Simulation summary

Formula & Symmetry & Method & Result \\
\hline
eulytite (Bi$_4$O$_{12}$Si$_3$) & - & MACE-MPA-0 (machine-learned potential) & unit cell volume 1135 Å³; number of formula units Z 4 \\
cryolite-type Na3CuF6 & P21/c & r²SCAN & volume of the conventional unit cell 238.8 Å³; number of atoms in the cell 20 \\
BaMgNH & P63mc & GGA-PBEsol & cell volume (Z = 2) 140.0 Å³ \\
zincblende AlAs & F$\bar{4}$3m, #216 & PET-MAD (a learned potential that was trained on r2SCAN), at its own relaxed structure and not DFT's & conventional cell volume (8 atoms) 183.4 Å³; volume per atom 22.93 Å³ \\
AgAu$_2$Ca$_3$PSb$_2$ & Amm2, #38 & GGA-PBEsol & volume of the unit cell 398.6 Å³; number of atoms in the cell 18 \\
Na2Ag2Sn & Fdd2 & r²SCAN & cell volume 1009 Å³; number of atoms in the cell 40 \\
GeSi & Fmmm, #69 & AM05 & conventional cell volume 364.5 Å³; number of formula units Z 8 \\
Al$_5$Ga$_2$InN$_8$ & Pm, #6 & GGA-PBEsol & cell volume V 179.9 Å³; number of atoms in the cell 16 \\
O$_6$SrTeTi & P312, #149 & r²SCAN & unit cell volume 125.3 Å³; number of formula units Z 1 \\
OV & Pmmn, #59 & HSE06 & unit-cell volume 39.40 Å³; number of formula units Z 2 \\
FeGaMn & P6$_3$/mmc, #194 & r²SCAN & unit cell volume (6 atoms) 79.98 Å³ \\
ordered Mo$_{0.5}$W$_{0.5}$Se$_2$ & P$\bar{6}$m2, #187 & HSE06+D3(BJ) & unit cell volume 113.3 Å³; number of atoms in the cell 6 \\